Ga₂GeSe [I4̄2d], Ge on the Se site (GeSe), in the growth environment that most promotes this defect / r²SCAN with HSE06 band edges (remark: further charges may be stable) / defect formation energy at the valence band maximum (q = 0) 1.25 eV / defect formation energy at the valence band maximum (q = -1) 1.53 eV / defect formation energy at the valence band maximum (q = -2) 2.08 eV
CdAlSbS [R3m], Ni on Al's site, in the growth that favours it most / r²SCAN+rVV10 with HSE06 band edges / defect formation energy at the valence band maximum (q = +1) 2.94 eV / defect formation energy at the valence band maximum (q = 0) 2.79 eV / defect formation energy at the valence band maximum (q = -1) 3.35 eV / defect formation energy at the valence band maximum (q = -2) 4.88 eV